DFT results

Formula & Space group & System & Method & Remark & Result & observed \\
\hline
mullite-type Mn$_2$YO$_5$ & - & T/K = 300 & r²SCAN+U & - & median free path (heat carriers) 67 nm; median speed (heat carriers) 3.8 km/s; median lifetime (heat carriers) 13 ps & - \\
YbNiH$_{3}$ & Pm-3m, no. 221 & - & r2SCAN & - & colour CIELAB (L*) 61; colour CIELAB (a*) -6; colour CIELAB (b*) -8; colour CIELAB (C*) 10 & - \\
ScZrF7 & I4/mmm & - & r²SCAN+rVV10 & - & calculated band gap 4.86 eV & - \\
TaCrP$_{4}$ & Cm, no. 8 & - & r2SCAN & - & electrons per atom (filled shells, Ta 5d) 4.2; band centre from the Fermi level (filled shells, Ta 5d) -3.46 eV; electrons per atom (filled shells, Cr 3d) 5.2; band centre from the Fermi level (filled shells, Cr 3d) -2.46 eV; electrons per atom (filled shells, P 3p) 3.4; band centre from the Fermi level (filled shells, P 3p) -4.08 eV & - \\
Y2Pd2In & P4/mbm & - & r2SCAN & - & plasma energy 3.6 eV; root mean square Fermi speed 0.45 ×10⁶ m/s; states of both spins at Fermi level 0.52 per eV per atom; transport electron phonon coupling 0.45; phonon energy below which half of the transport coupling lies 10 meV; phonon energy below which half of the resistivity at 77 K lies 9.7 meV & - \\
Zr$_{6}$MnFe & Amm2, no. 38 & - & r2SCAN & - & electrons per atom (filled shells, Zr 4d) 3.1; band centre from the Fermi level (filled shells, Zr 4d) -1.50 eV; electrons per atom (filled shells, Mn 3d) 5.6; band centre from the Fermi level (filled shells, Mn 3d) -2.72 eV; electrons per atom (filled shells, Fe 3d) 6.8; band centre from the Fermi level (filled shells, Fe 3d) -1.95 eV & - \\
PuSI & Pmmn, no. 59 & - & r²SCAN+rVV10 & - & net magnetic moment 1.67 μB/atom & - \\
PtAg & Pmmn, no. 59 & (010) slab, 9.4 Å slab & HSE06 & doubtful: it includes the strain energy of another functional's geometry & surface energy 1.02 J/m2 & - \\
ordered Mg$_{0.75}$Cd$_{0.25}$S & P-43m, no. 215 & As atom occupying a S lattice site & the study of a defect (r²SCAN, along one configuration coordinate) & - & width of the defect's emission band at half its height, at 300 K 0.40 eV; defect's Huang-Rhys factor 16.2 & - \\
amorphous As17Sb13Se44Te26 & - & - & r²SCAN+rVV10 & a learned potential made the glass; this method failed its lab check; its conductivities tend to be low & Allen-Feldman thermal conductivity at 300 K 0.149 W/(m K); thermal diffusivity at 300 K 0.117 mm²/s & - \\
InSb & Cmcm, no. 63 & strained +1.5% in shear between [010] and [100] & HSE06 & - & calculated band gap 0.00 eV & unstrained InSb (ZnS type, F-43m): band gap = 0.17 eV (298 K) \\
Sr$_{2}$BiF$_{2}$ & I4/mmm, no. 139 & - & r2SCAN & - & states at the Fermi level per eV per atom of its element (Sr 4d) 0.067; states at the Fermi level per eV per atom of its element (Bi 6s) 0.013; states at the Fermi level per eV per atom of its element (Bi 6p) 0.52; states at the Fermi level per eV per atom of its element (F 2p) 0.002 & - \\
La$_{2}$AuP$_{2}$O & C2/m, no. 12 & - & r2SCAN & - & nearest neighbours (P–P) 2.22 Å; nearest neighbours (Au–P) 2.42 Å; nearest neighbours (La–O) 2.42 Å & - \\
V on ZnO(10-10) & - & - & r2SCAN & - & interface energy -1.05 J/m² & - \\
Sr$_{2}$BaTeSeS & P1 & superlattice, 1/1 stacking & HSE06 & - & mean distance from Se to its 6 nearest neighbours 3.232 Å & - \\
CsNaReH$_{9}$ & Pnma, no. 62 & - & r²SCAN+SOC & - & valence spin splitting 0.00 meV; valence spin splitting coefficient α 0.00 eV Å; conduction spin splitting 0.00 meV; conduction spin splitting coefficient α 0.00 eV Å & - \\
monticellite (CaMgSiO$_{4}$) & - & - & optB86b-vdW & - & formation energy -3.13 eV/atom & formation enthalpy = -3.3329 eV/atom (monticellite, 298 K) \\
Nb4InC2Sb & P-6m2 & 121Sb Mössbauer spectrum & r2SCAN & - & isomer shift against InSb (Sb) 0.66 mm/s; quadrupole coupling (Sb) 7.02 mm/s; field gradient Vzz (Sb) -16.0 ×10²¹ V/m²; field gradient's asymmetry (Sb) 0.00 & - \\
C$_{5}$H$_{13}$N$_{3}$O$_{3}$ & P-1, no. 2 & -1% (001) biaxial strain & r²SCAN+D3(BJ) & doubtful & mean electron effective mass 6.84 m_e & - \\
CuZn$_{2}$GaTe$_{4}$ & I-4, no. 82 & - & r2SCAN & - & formation energy -0.45 eV/atom & - \\
Ni$_{2}$Mn$_{3}$Sb(PO$_{4}$)$_{6}$ & P1, no. 1 & - & r²SCAN+U & - & electron mass (at 15° from [10−1]) 1.8 m_e; electron mass (at 16° from [101]) 2.5 m_e; electron mass (at 3° from the normal to the ac plane) 8.0 m_e & - \\
Sr$_{5}$Sb$_{4}$ & Cmce, no. 64 & - & r²SCAN+rVV10 shifted to the HSE06 gap & - & calculated onset above band gap 0.43 eV; onset of direct absorption at 10 per μm 2.32 eV; direct absorption at 589 nm 5.4 per μm; efficiency of an ideal solar cell 0.5 μm thick by direct absorption 12.8 % & - \\
Sc$_{5}$ZrAg$_{4}$ & P4/mmm, no. 123 & - & r2SCAN & - & states at the Fermi level 0.81 per eV per atom & - \\
P$_{2}$Te$_{2}$O$_{9}$ & Cc, no. 9 & vacant O site, 4a site (0.07, 0.09, 0.17), most favorable growth conditions for the defect & r²SCAN with HSE06 band edges & - & formation energy with Fermi level in mid gap 1.81 eV & - \\
SrCu2Au3 & P6/mmm & - & r2SCAN & - & mean Bader charge (Sr) 1.47 e; mean Bader charge (Cu) 0.13 e; mean Bader charge (Au) -0.58 e & - \\
CrRu5Si4 & P4/mmm & - & r2SCAN & - & resistivity times mean free path along worst axis 36.8 ×10⁻¹⁶ Ω m² & - \\
Hf3ZrO8 & P-1 & Cl on O's site, site 2i at 0.43 0.35 0.83 & r²SCAN with HSE06 band edges & further charges may be stable & unpaired electrons (charge +1) 0.00; unpaired electrons (charge 0) 1 & - \\
Cs$_{2}$Cu$_{4}$TiMoTe$_{4}$Se$_{4}$ & C2, no. 5 & - & r2SCAN & - & bulk modulus 18 GPa & - \\
Sr$_{4}$IrGa$_{3}$ & Pmm2, no. 25 & - & r2SCAN & - & states at the Fermi level per eV per atom of its element (Sr 4d) 0.43; states at the Fermi level per eV per atom of its element (Ir 5d) 0.40; states at the Fermi level per eV per atom of its element (Ga 4s) 0.023; states at the Fermi level per eV per atom of its element (Ga 4p) 0.71 & - \\
ordered LaIn$_{0.8}$Al$_{0.2}$ & P4/mmm, no. 123 & - & r2SCAN & - & plasma frequency 3.00 eV; rms Fermi velocity 5.07 ×10⁵ m/s; resistivity times mean free path 36.1 ×10⁻¹⁶ Ω m²; lowest plasma frequency 2.75 eV; highest plasma frequency 3.11 eV; resistivity times mean free path along best axis 32.1 ×10⁻¹⁶ Ω m² & - \\
MgRhAu & Cm & - & r2SCAN & - & interband ε2 (3 eV) 12; interband ε2 (5 eV) 5.4 & - \\
Ca$_{2}$MgAg$_{3}$Al$_{4}$ & P-4m2, no. 115 & - & r2SCAN & - & mean Bader basin volume (Ca) 14.9 Å³; mean Bader basin volume (Mg) 7.5 Å³; mean Bader basin volume (Ag) 32.1 Å³; mean Bader basin volume (Al) 19.5 Å³ & - \\